{"formula": "zincblende indium mononitride", "xc": "r2SCAN + spin-orbit coupling", "remark": "The undoped crystal's own electrons and holes change the coefficient by 10 μV/K or more up to 10²⁰ per cm³ at 300 K, up to 10²⁰ at 600 K and up to 10²⁰ at 900 K, and the second set's often at heavier doping and lower temperature too. Those values, of which some even have their sign reversed, hang on the gap, and on giving electrons and holes the same relaxation time. r2SCAN can close a real gap. HSE06 gives these bands a gap of 0.48 eV", "undoped Seebeck coefficient (300 K) [μV/K]": -54, "undoped Seebeck coefficient (600 K) [μV/K]": -51, "undoped Seebeck coefficient (900 K) [μV/K]": -45}
{"formula": "AgIn2SbTe2", "sg": "Cmc2_1", "xc": "HSE06 + spin-orbit coupling", "undoped Seebeck coefficient (a, 300 K) [μV/K]": -593, "undoped Seebeck coefficient (a, 600 K) [μV/K]": -336, "undoped Seebeck coefficient (a, 900 K) [μV/K]": -269, "undoped Seebeck coefficient (b, 300 K) [μV/K]": -396, "undoped Seebeck coefficient (b, 600 K) [μV/K]": -241, "undoped Seebeck coefficient (b, 900 K) [μV/K]": -197}
{"formula": "Ca2Pd2Ge", "sg": "Fdd2", "xc": "HSE06 + spin-orbit coupling", "undoped Seebeck coefficient (300 K) [μV/K]": -21, "undoped Seebeck coefficient (600 K) [μV/K]": -15, "undoped Seebeck coefficient (900 K) [μV/K]": -5}
{"formula": "arsenopyrite-type rhodium diphosphide", "sg": "P2_1/c", "xc": "r2SCAN + spin-orbit coupling", "remark": "The undoped crystal's own electrons and holes change the coefficient by 10 μV/K or more up to 10¹⁹ per cm³ at 600 K and up to 10¹⁹ at 900 K, and the second set's often at heavier doping and lower temperature too. Those values hang on the gap, and on giving electrons and holes the same relaxation time. r2SCAN usually makes a gap too narrow. HSE06 gives these bands a gap of 0.81 eV", "undoped Seebeck coefficient (best conducting, 300 K) [μV/K]": 559, "undoped Seebeck coefficient (best conducting, 600 K) [μV/K]": 333, "undoped Seebeck coefficient (best conducting, 900 K) [μV/K]": 237, "undoped Seebeck coefficient (second, 300 K) [μV/K]": 639, "undoped Seebeck coefficient (second, 600 K) [μV/K]": 380, "undoped Seebeck coefficient (second, 900 K) [μV/K]": 282}
{"formula": "Ge3As2Se6", "sg": "R-3m", "xc": "HSE06 + spin-orbit coupling", "undoped Seebeck coefficient (600 K) [μV/K]": 42, "undoped Seebeck coefficient (900 K) [μV/K]": 31}
{"formula": "Na2AgSb", "sg": "Cmcm", "xc": "r2SCAN + spin-orbit coupling", "remark": "The undoped crystal's own electrons and holes change the coefficient by 10 μV/K or more up to 10¹⁸ per cm³ at 900 K, and the second set's often at heavier doping and lower temperature too. Those values hang on the gap, and on giving electrons and holes the same relaxation time. r2SCAN usually makes a gap too narrow. HSE06 gives these bands a gap of 0.99 eV", "undoped Seebeck coefficient (600 K) [μV/K]": -197, "undoped Seebeck coefficient (900 K) [μV/K]": -200}
{"formula": "SrCaMgP2", "sg": "Cmc21", "xc": "r2SCAN + spin-orbit coupling", "undoped Seebeck coefficient (900 K) [μV/K]": -306}
{"formula": "Cd2Sn2Sb3As", "sg": "C2", "xc": "r2SCAN + spin-orbit coupling", "remark": "The undoped crystal's own electrons and holes change the coefficient by 10 μV/K or more up to 10¹⁹ per cm³ at 300 K, up to 10¹⁹ at 600 K and up to 10²⁰ at 900 K, and the second set's often at heavier doping and lower temperature too. Those values, of which some even have their sign reversed, hang on the gap, and on giving electrons and holes the same relaxation time. r2SCAN usually makes a gap too narrow. HSE06 gives these bands a gap of 0.04 eV", "undoped Seebeck coefficient (best conducting, 300 K) [μV/K]": -67, "undoped Seebeck coefficient (best conducting, 600 K) [μV/K]": -67, "undoped Seebeck coefficient (best conducting, 900 K) [μV/K]": -79, "undoped Seebeck coefficient (second, 300 K) [μV/K]": -69, "undoped Seebeck coefficient (second, 600 K) [μV/K]": -78, "undoped Seebeck coefficient (second, 900 K) [μV/K]": -99}
{"formula": "Bi2Ge2Te5", "sg": "R3m", "xc": "HSE06 + spin-orbit coupling", "undoped Seebeck coefficient (a, 300 K) [μV/K]": 54, "undoped Seebeck coefficient (a, 600 K) [μV/K]": 11, "undoped Seebeck coefficient (a, 900 K) [μV/K]": -19}
{"formula": "SiS", "sg": "Cmc21", "xc": "r2SCAN + spin-orbit coupling", "remark": "The undoped crystal's own electrons and holes change the coefficient by 10 μV/K or more up to 10¹⁹ per cm³ at 600 K and up to 10¹⁹ at 900 K, and the second set's often at heavier doping and lower temperature too. Those values, of which some even have their sign reversed, hang on the gap, and on giving electrons and holes the same relaxation time. r2SCAN usually makes a gap too narrow. HSE06 gives these bands a gap of 0.83 eV", "undoped Seebeck coefficient (300 K) [μV/K]": -111, "undoped Seebeck coefficient (600 K) [μV/K]": -79, "undoped Seebeck coefficient (900 K) [μV/K]": -70}
{"formula": "PtGe2Te2Se2", "sg": "C2/m", "xc": "HSE06 + spin-orbit coupling", "undoped Seebeck coefficient (third, 300 K) [μV/K]": -18, "undoped Seebeck coefficient (third, 600 K) [μV/K]": 30, "undoped Seebeck coefficient (third, 900 K) [μV/K]": 28}
{"formula": "titanium aluminium carbide 312", "sg": "P6_3/mmc", "xc": "r2SCAN + spin-orbit coupling", "remark": "The undoped crystal's own electrons and holes change the coefficient by 10 μV/K or more up to 10²¹ per cm³ at 300 K, up to 10²¹ at 600 K and up to 10²¹ at 900 K, and the second set's often at heavier doping and lower temperature too. Those values hang on the overlap, and on giving electrons and holes the same relaxation time. r2SCAN can close a real gap. HSE06 gives these bands no gap", "undoped Seebeck coefficient (a, 300 K) [μV/K]": 14, "undoped Seebeck coefficient (a, 600 K) [μV/K]": 21, "undoped Seebeck coefficient (a, 900 K) [μV/K]": 26}